According to DFT-LDA, TlSe-type InGaTe2 (I4/mcm) has a volume of the conventional unit cell of 450.3 Å³, a number of formula units Z of 4 and a volume per atom of 28.14 Å³. At the DFT (PBEsol) level, TiGe2 (I4/mmm) shows a unit cell volume (6 atoms) of 94.44 Å³. At the DFT-LDA level, tungsten triselenide (P6/mmm) shows a cell volume (12 atoms) of 381.2 Å³ and a volume per atom of 31.76 Å³. At the MACE-MPA-0 (machine-learned potential) level, Ru5GeSi2 (P2/m) shows a cell volume V (16 atoms) of 215.1 Å³. According to HSE06 hybrid DFT, CsNaGeF6 (P312) has a cell volume V of 174.1 Å³, a number of atoms in the cell of 9 and a volume per atom of 19.35 Å³. At the r2SCAN meta-GGA level, BaPt8HgSi8 (P4/m) shows a volume of the unit cell (18 atoms) of 325.4 Å³ and a volume per atom of 18.08 Å³. At the optB88-vdW level, KH2PO3S (Cm) shows a unit-cell volume of 222.9 Å³ and a number of atoms in the cell of 16. At the DFT (PBE) level, Pb3Cd2S3Se2 (R3m) shows a unit cell volume (hexagonal axes) of 765.1 Å³ and a number of formula units Z of 3. At the r2SCAN meta-GGA level, tilasite (CaMgAsO4F) shows a unit-cell volume (32 atoms) of 388.4 Å³. At the r2SCAN+rVV10 level, arsenic(III) selenide (C2) shows a unit-cell volume of 533.4 Å³, a number of atoms in the cell of 20 and a volume per atom of 26.67 Å³. At the HSE06+D3(BJ) level, C3H5NSe2 (P-1) shows a cell volume V of 278.3 Å³ and a number of formula units Z of 2. According to r2SCAN+rVV10, Fr2RbYbCl6 (Fm-3m) has a unit-cell volume of 1427 Å³ and a number of formula units Z of 4. According to r2SCAN meta-GGA, K5AlO4 (Pbca) has a cell volume V (80 atoms) of 1426 Å³. According to r2SCAN meta-GGA, LiTlMgTe2 (I-4m2) has a unit cell volume of 302.7 Å³ and a number of formula units Z of 2. According to r2SCAN+U, ZnFeIn2Ga2O7N (P3m1) has a unit cell volume of 163.1 Å³, a number of atoms in the cell of 14 and a volume per atom of 11.65 Å³. At the r2SCAN meta-GGA level, InGaN2 (Pmc21) shows a volume of the unit cell (16 atoms) of 213.5 Å³. At the r2SCAN+rVV10 level, RbAlSiTe4 (Ama2) shows a conventional cell volume of 1039 Å³ and a number of formula units Z of 4. At the DFT (PBEsol) level, CrWN2 (Cm) shows a volume of the conventional unit cell of 83.39 Å³ and a number of formula units Z of 2. At the optB88-vdW level, pentaniobium trisilicide (I4/mcm) shows a unit cell volume (Z = 4) of 521.3 Å³ and a volume per atom of 16.29 Å³. According to DFT (PBEsol), Cd4HgS4Te (Imm2) has a unit cell volume of 530.8 Å³ and a number of formula units Z of 2. According to r2SCAN+D3(BJ)-ATM, Ba8Cd3Cu3Zn2 (P1) has a unit cell volume (Z = 1) of 566.2 Å³. At the r2SCAN meta-GGA level, Rh2NiAl (Fm-3m) shows a cell volume (Z = 4) of 206.1 Å³ and a volume per atom of 12.88 Å³. According to PET-OMat-S (machine-learned potential), Cs2Fe4Sb3P (Amm2) has a conventional cell volume of 500.8 Å³ and a number of atoms in the cell of 20. According to PET-OMat-S (machine-learned potential), NiY2O4 (I4/mmm) has a cell volume V of 171.3 Å³ and a number of atoms in the cell of 14.